Simulation summary

compound	symmetry	method	result
Sc6Cu5	Immm	r²SCAN	colour CIELAB (L*) 71; colour CIELAB (a*) 4; colour CIELAB (b*) 10; colour CIELAB (C*) 11
Ta6VOs	I4/mmm	r²SCAN	colour CIELAB (L*) 78; colour CIELAB (a*) 1; colour CIELAB (b*) 1; colour CIELAB (C*) 2
NiCu3Au4	Pmmm	r²SCAN	colour CIELAB (L*) 85; colour CIELAB (a*) 1; colour CIELAB (b*) 8; colour CIELAB (C*) 8
Ti6RhSe2	P-62m	r²SCAN	colour CIELAB (L*) 81; colour CIELAB (a*) 1; colour CIELAB (b*) 6; colour CIELAB (C*) 6
Ba2InAl4Ge3	P-4m2	r²SCAN	colour CIELAB (L*) 80; colour CIELAB (a*) 0.00; colour CIELAB (b*) 0.00; colour CIELAB (C*) 1
Hf4SiAs	P4/mcc	r²SCAN	colour CIELAB (L*) 77; colour CIELAB (a*) -1; colour CIELAB (b*) 6; colour CIELAB (C*) 6
CaZn2Al6	P4/mmm	r²SCAN	colour CIELAB (L*) 90; colour CIELAB (a*) 1; colour CIELAB (b*) -1; colour CIELAB (C*) 1
CuNi2Se4	Fd-3m	r²SCAN	colour CIELAB (L*) 77; colour CIELAB (a*) -1; colour CIELAB (b*) 3; colour CIELAB (C*) 3
B2 CoGa	-	r²SCAN	colour CIELAB (L*) 74
LaPt2Zn9	I41/amd	r²SCAN	colour CIELAB (L*) 83; colour CIELAB (a*) -1; colour CIELAB (b*) 7; colour CIELAB (C*) 7
BaPtIn5	P4/mmm	r²SCAN	colour CIELAB (L*) 86; colour CIELAB (a*) 2; colour CIELAB (b*) 5; colour CIELAB (C*) 5
Ca3Ni7Ga2	R-3m	r²SCAN	colour CIELAB (L*) 81; colour CIELAB (a*) 0.00; colour CIELAB (b*) 10; colour CIELAB (C*) 10